crystal	space group	theory	density [g/cm³]	cohesive energy [eV/atom]
Ba2PdH4	Pnma	r²SCAN+rVV10	5.26	3.21